{"formula": "Rb2LiNiCl6", "sg": "P-3m1", "xc": "r2SCAN+U+rVV10", "perceptual lightness L*": 31, "colour parameter a*": 4, "b* value": -19, "chroma in the CIE L*a*b* colour space": 19}
{"formula": "SrLaAu2", "sg": "Fm-3m", "case": "Au-197 Mossbauer data", "xc": "DFT (r2SCAN)", "Au quadrupole splitting [mm/s]": 0.00}
{"formula": "Ba3Ru2O7", "sg": "Cmmm", "xc": "r2SCAN+rVV10", "V_zz at the Ru nucleus [×10²¹ V/m²]": 2.73, "Ru-site field-gradient asymmetry parameter": 0.19, "Ru quadrupolar coupling magnitude [MHz]": 30.4, "highest Ru NQR frequency [MHz]": 9.04}
{"formula": "SrSc2S4", "sg": "Cmcm", "xc": "hybrid DFT (HSE06)", "calculated band-gap energy [eV]": 1.84}